DFT results

GaAu (space group C2) / DFT (PBEsol) / cell volume (Z = 2) 74.02 Å³ / volume per atom 18.51 Å³
LaHBr<sub>2</sub> (space group P6<sub>3</sub>/mmc) / rev-vdW-DF2 / conventional cell volume 202.1 Å³ / number of formula units Z 2
InPt<sub>2</sub>La (space group P6<sub>3</sub>/mmc) / r2SCAN meta-GGA / unit-cell volume (Z = 2) 176.3 Å³ / volume per atom 22.04 Å³
Ag<sub>2</sub>ClI (space group P3m1) / DFT (PBEsol) / cell volume V (4 atoms) 117.7 Å³
magnetite (Fe3O4) (space group Fd-3m) / revPBE+D3 (remark: D3 may have made this false) / cell volume V (Z = 8) 583.5 Å³
AgPd<sub>3</sub>Ge (space group Pbcm) / r2SCAN meta-GGA / unit cell volume (20 atoms) 319.6 Å³
ZnSr<sub>2</sub>O<sub>2</sub>Cl<sub>2</sub> (space group I4/mmm) / SevenNet-l3i5 (machine-learned potential) / unit-cell volume 260.6 Å³ / number of atoms in the cell 14
γ-Si<sub>3</sub>N<sub>4</sub> / vdW-DF3-opt2 / cell volume 468.7 Å³ / number of atoms in the cell 56
TiZrPb<sub>2</sub>O<sub>6</sub> (space group P4/mmm) / DFT (PBE) / cell volume (10 atoms) 136.3 Å³
Ba<sub>3</sub>NaPS<sub>3</sub>Br<sub>4</sub> (space group P6<sub>3</sub>) / r²SCAN+rVV10 / unit cell volume 782.2 Å³ / number of formula units Z 2
Ni<sub>2</sub>ZrLaGe<sub>2</sub> (space group P-3m1) / DFT (PBEsol) / unit-cell volume (Z = 1) 107.3 Å³
ZnCdSSe (space group Pmm2) / DFT (PBEsol) / unit-cell volume (4 atoms) 93.71 Å³ / volume per atom 23.43 Å³
TiSe<sub>2</sub>I<sub>2</sub> (space group P-1) / r²SCAN+rVV10 / volume of the unit cell (Z = 2) 299.9 Å³ / volume per atom 29.99 Å³
Fe<sub>8</sub>B<sub>3</sub>C (space group P422) / r2SCAN meta-GGA (remark: doubtful) / unit cell volume 108.6 Å³ / number of formula units Z 1
Rb<sub>2</sub>SiGeH<sub>6</sub> (space group Pm) / MACE-MPA-0+D3(BJ) (machine-learned potential) / volume of the conventional unit cell (10 atoms) 177.1 Å³ / volume per atom 17.71 Å³
Ga<sub>2</sub>Ni<sub>2</sub>Sr (space group P4/nmm) / r2SCAN meta-GGA / volume of the unit cell (10 atoms) 176.0 Å³
NbTlF<sub>6</sub> (space group R-3) / r²SCAN+rVV10 / cell volume V (hexagonal axes) 369.6 Å³ / number of atoms in the cell 24
CdTe (space group P6<sub>3</sub>/mmc) / PBE+D3(BJ) / unit cell volume 110.7 Å³ / number of atoms in the cell 4
AlIn<sub>3</sub>Sb<sub>4</sub> (space group Fmm2) / DFT (PBEsol) / volume of the conventional unit cell 1061 Å³ / number of atoms in the cell 32 / volume per atom 33.15 Å³
Sm3InN (space group Pm-3m) / DFT (PBE) / volume of the conventional unit cell 121.6 Å³ / number of atoms in the cell 5
GdMg<sub>3</sub> (space group Fm-3m) / r2SCAN meta-GGA (remark: not the ground state) / volume of the unit cell (Z = 4) 394.7 Å³
La<sub>6</sub>SbAs<sub>2</sub>Te<sub>3</sub> (space group C2/m) / N12 / unit cell volume (24 atoms) 754.2 Å³ / volume per atom 31.42 Å³
C14 Laves phase Mn<sub>2</sub>Th (space group P6<sub>3</sub>/mmc) / r2SCAN meta-GGA / unit cell volume (12 atoms) 245.4 Å³
Mg2LaAs2 (space group P-3m1) / mBEEF / cell volume V (5 atoms) 119.1 Å³